Calculated properties

formula & symmetry & theory & result \\
\hline
SrSb2 & P21/m & GGA-PBEsol & conventional cell volume 181.9 Å³; number of formula units Z 2; volume per atom 30.32 Å³ \\
In2GaN3 & P-4m2 & GGA-PBEsol & conventional cell volume 168.2 Å³; number of formula units Z 2 \\
Mg2InNbO6 & R3 & MACE-MPA-0 (machine-learned potential) & conventional cell volume (hexagonal axes) 350.7 Å³; number of formula units Z 3 \\
Zr2VCo2Cu & P-1 & GGA-PBEsol & conventional cell volume (6 atoms) 85.00 Å³ \\
Mg2Sn2AsP3 & C2 & r2SCANh & conventional cell volume (16 atoms) 407.5 Å³ \\
Na2KScF6 & Fm-3m & r²SCAN & conventional cell volume (Z = 4) 694.3 Å³; volume per atom 17.36 Å³ \\
Ti3Si3TeSe2 & Cmm2 & r2SCAN+rVV10 & conventional cell volume 648.7 Å³; number of formula units Z 4; volume per atom 18.02 Å³ \\
C11b Hf2Cu & - & revPBE & conventional cell volume (6 atoms) 115.5 Å³; volume per atom 19.25 Å³ \\
TiSiC2 & P3m1 & PET-MAD-S 1.6 (machine-learned potential) & conventional cell volume 92.98 Å³; number of formula units Z 2 \\
HfMn2P2 & I4/mmm & BLYP & conventional cell volume 137.5 Å³; number of atoms in the cell 10 \\
Cs2LiOCl & P4/mmm & r²SCAN & conventional cell volume (5 atoms) 138.0 Å³ \\
Sr6Ge2O & P21/c & r2SCAN+rVV10 & conventional cell volume 559.8 Å³; number of formula units Z 2 \\
VTi2SiC4 & P3m1 & MACE-MPA-0 (machine-learned potential) & conventional cell volume (8 atoms) 96.75 Å³ \\
ScFeP & Pnma & r²SCAN & conventional cell volume (12 atoms) 173.4 Å³; volume per atom 14.45 Å³ \\
Cs3NbTe4 & Cmc21 & GGA-PBE & conventional cell volume (32 atoms) 1622 Å³; volume per atom 50.69 Å³ \\
Sc6P2SeS3 & C2/m & r²SCAN & conventional cell volume 445.2 Å³; number of formula units Z 2 \\
BeAlMoO4 & Pnma & r2SCAN+U & conventional cell volume 267.1 Å³; number of formula units Z 4 \\
Gd2Cu10P7 & R-3m & r²SCAN & conventional cell volume (hexagonal axes) 891.5 Å³; number of formula units Z 3; volume per atom 15.64 Å³ \\
ordered Ta0.5Nb0.5GeAs3 & C2/m & r2SCAN+rVV10 & conventional cell volume 3045 Å³; number of atoms in the cell 160; volume per atom 19.03 Å³ \\
SrCo2Sb2 & I4/mmm & r2SCAN+rVV10 & conventional cell volume (10 atoms) 208.3 Å³; volume per atom 20.83 Å³ \\
Ti3Bi & I4/mcm & GGA-PBEsol & conventional cell volume 595.2 Å³; number of atoms in the cell 32; volume per atom 18.60 Å³ \\
C4H6N2S2Si & Pmmn & rVV10 & conventional cell volume 388.3 Å³; number of atoms in the cell 30; volume per atom 12.94 Å³ \\
CsAgPaTe4 & P21/m & r2SCAN+rVV10 & conventional cell volume (14 atoms) 474.5 Å³; volume per atom 33.89 Å³ \\
BaSr2PbO & P4/mmm & GGA-PBEsol & conventional cell volume 144.4 Å³; number of atoms in the cell 5 \\
NiSi2 & Fm-3m & GFN1-xTB (tight binding) & conventional cell volume 179.6 Å³; number of formula units Z 4 \\
FeCl2 & R-3m & r2SCAN+rVV10 & conventional cell volume (hexagonal axes, Z = 3) 190.1 Å³ \\
ordered YW0.5Mo0.5 & P4mm & PET-OMat-S (machine-learned potential) & conventional cell volume 92.71 Å³; number of atoms in the cell 4; volume per atom 23.18 Å³ \\
CaMgRh2O2 & Fmmm & AM05 & conventional cell volume (Z = 8) 682.1 Å³ \\
WHfS2Se2 & Pm & PBE+D3(BJ) & conventional cell volume 244.8 Å³; number of atoms in the cell 12; volume per atom 20.40 Å³ \\
Heusler Co2MnSi & - & r²SCAN & conventional cell volume 174.7 Å³; number of formula units Z 4 \\
Ta2MnAu9 & P4/mmm & GGA-PBEsol & conventional cell volume (12 atoms) 204.6 Å³; volume per atom 17.05 Å³ \\
Hf4C3N & Pm-3m & MS2 & conventional cell volume (8 atoms) 96.29 Å³ \\